Calculations on Zr4Pt (I4/mmm) with r2SCAN meta-GGA yield a resistivity–mean free path product along the worst axis of 21.7 ×10⁻¹⁶ Ω m². Calculations on Ho5Ni2Sb (I4/mcm) with r2SCAN meta-GGA (remark: 4f levels left out) yield a theoretical band-gap energy (incl. SOC) of 0.00 eV. Calculations on Bi6 Mn1 Se10 (R$\bar{3}$m) with r2SCAN+rVV10 yield a N$_V$ (300 K) of 1.6e+19 per cm³, a ΔE to next VB (same spin) of 0.00 eV and an E$_{VBM}$ − E$_{VBM}$(opposite spin) of 0.02 eV. With r2SCAN meta-GGA, we obtain for ordered CsCd$_{0.5}$Zn$_{1.5}$F$_6$ (R$\bar{3}$m) a Cs 5p PDOS per atom integrated over occupied states of 6.0, an E$_F$-referenced center of mass of the occupied Cs 5p partial DOS of -5.10 eV, a Cd 4d PDOS per atom integrated over occupied states of 9.9, an E$_F$-referenced center of mass of the occupied Cd 4d partial DOS of -5.24 eV, a Zn 3d PDOS per atom integrated over occupied states of 9.7 and an E$_F$-referenced center of mass of the occupied Zn 3d partial DOS of -4.13 eV. With r2SCAN+rVV10, we obtain for Tl(0001) bonded to N-terminated Ta$_2$N(11$\bar{2}$1) an interfacial cleavage energy of 0.98 J/m2, a metal–substrate work of adhesion W$_a$ (not exceeding 2σ_metal) of 0.94 J/m2, a wetting angle of 0 degrees and an equilibrium interfacial distance d$_0$ of 2.02 Å. With r2SCAN meta-GGA, we obtain for Pd3 Se8 (R$\bar{3}$) a modulus of rigidity of 12.8 GPa, an elastic modulus of 35.8 GPa, a Poisson's ratio (μ) of 0.40, a mass density of 6.67 g cm⁻³, a bulk modulus of 61.8 GPa and an elastic anisotropy index Aᵁ of 3.8. With r2SCAN meta-GGA, we obtain for Nb1 Sb1 Th1 Zr1 (P2$_1$/m) a mass density of 8.92 g cm⁻³, an atomization energy per atom of 5.62 eV per atom and a density of states at the Fermi level of 0.853 per eV per atom. With r2SCAN with HSE06 band edges, we obtain for a Ti self-interstitial in Mg1 O10 P2 Ti2 (P2$_1$/c) (remark: further charges may be stable) a 0–0 transition energy for electron capture starting from charge state +3 of 2.62 eV, a relaxation energy for electron capture in charge state +3 of 0.70 eV, an average phonon energy for electron capture in charge state +3 of 80 meV, a lower bound on the HR factor for electron capture at charge +3 of 8.8 and a peak emission energy E$_{em}$ for electron capture at charge +3 (if radiative) of 1.92 eV. With r2SCAN+U shifted to the HSE06 gap, we obtain for Ba4FeTi2O10 (Cmce) a RI (long-wavelength limit) of 2.11, an optical permittivity ε$_{opt}$ of 4.47, a RI at 589 nm of 2.19, a birefringence Δn at long wavelengths of 0.068, a Δn(589 nm) of 0.079 and an Abbe's number of 20. Calculations on the (10$\bar{1}$1) surface of hexagonal iron germanide (P6/mmm) (terminated by 2 Fe, with Ge beneath and, on the other side, Ge-terminated, with FeGe beneath) with r2SCAN meta-GGA yield a mean surface energy γ of 1.54 J/m2 and a mean tensile surface stress τ (in-plane average) of 1.0 N/m. Calculations on Ni9Pd2Pt (P4/mmm) with r2SCAN meta-GGA yield a volume scaling exponent of the magnetic moment of 0.61 and a bulk modulus of 211 GPa. Calculations on a missing O atom in orthorhombic-I hafnium oxide (site 8c at 0.0 0.02 0.74) with HSE06 hybrid DFT (remark: further charges may be stable) yield a 300 K emission peak width (FWHM) for capture of a VBM hole by the +1 charge state of 0.72 eV. In experiments on KBr (Fm-3m), the band gap is 7.4 eV. Calculations on rock-salt potassium bromide (Fm$\bar{3}$m) (on the r2SCAN+rVV10 structure) with PBE0 yield a theoretical direct band gap of 6.40 eV. With r2SCAN + spin-orbit coupling, we obtain for p-type carriers in Ba2 N3 Ta1 (C2/c) a maximum PF/τ at 300 K of 9.9 ×10¹⁰ W/(m K² s), a maximum PF/τ at 600 K of 13 ×10¹⁰ W/(m K² s) and a maximum PF/τ at 900 K of 15 ×10¹⁰ W/(m K² s). With HSE06 hybrid DFT, we obtain for MgCd2S3 (Cmc21) a theoretical bandgap of 2.98 eV. With optPBE-vdW, we obtain for ordered Mg$_{0.5}$Cd$_{0.25}$Zn$_{0.25}$O (P3m1) (+1.2% biaxial strain in the (0001) plane) a volume per atom of 13.6 Å^3/atom. With r2SCAN meta-GGA, we obtain for Fe1 Ir5 (Cm) a mean Fe Bader volume of 9.4 Å3 and a mean Ir Bader volume of 14.9 Å3. Calculations on Ba2 Mg1 O3 (C2/c) with r2SCAN meta-GGA yield a C$_{11}$ of 110 GPa, a C$_{12}$ of 43.7 GPa, a C$_{13}$ of 51.9 GPa, a C$_{22}$ of 144 GPa, a C$_{23}$ of 58.6 GPa and a C$_{33}$ of 154 GPa. With HSE06 + spin-orbit coupling, we obtain for p-type carriers in Ba3 O5 Ti1 (I4/mcm) a S (900 K, doping 1e+18 cm⁻³) of 822 μV/K, a S (900 K, doping 1e+19 cm⁻³) of 624 μV/K, a S (900 K, doping 1e+20 cm⁻³) of 425 μV/K and a S (900 K, doping 1e+21 cm⁻³) of 224 μV/K. Calculations on Pt(111) bonded to BiOCl(001) with r2SCAN+rVV10 yield an equilibrium interfacial distance d$_0$ of 2.94 Å. With HSE06 hybrid DFT, we obtain for K2CuHgF6 (I4/m) a largest unsigned sphere-projected magnetic moment among copper sites of 0.81 Bohr magnetons. Calculations on In2 Rh2 Sn1 (P$\bar{3}$m1) (+1.5% biaxial strain in the (0001) plane) with HSEsol yield a lowest optical-branch frequency at the BZ center (negative for an imaginary mode) of 108.6 1/cm. With r2SCAN meta-GGA, we obtain for Sb1 Sc1 V1 (Pnma) (remark: The state that began with all its spins parallel has lost its moments, and lies 143 meV per spin above this order in r2SCAN, which is far less than parallel spins do in the model. So its spins don't follow the model, and none of these values can be relied on) a molecular-field ordering temperature of 1460 K, a Weiss temperature θ$_W$ of -1410 K and a magnon bandwidth of 335 meV. With r2SCAN+rVV10 with HSE06 band edges, we obtain for P-4m2 AlGaAs2(100) [zincblende (110)] on F-43m InP(110) (remark: not checked against measurements) a valence band lineup (film measured from the substrate) of 0.14 eV and a conduction band lineup (film measured from the substrate) of 0.51 eV.